AFQMC on cohesion (with the RPA's size correction) predicts that SnAsSe [C2/m] has a cohesive energy from auxiliary-field quantum Monte Carlo of 3.222 eV per atom and a correlation fraction of the cohesive energy (E_coh^corr/E_coh) of 60 %.
AFQMC on cohesion (with the RPA's size correction) predicts that zircon-type NbBO₄ has a cohesive energy from auxiliary-field quantum Monte Carlo of 6.82 eV per atom and a correlation fraction of the cohesive energy (E_coh^corr/E_coh) of 37 %.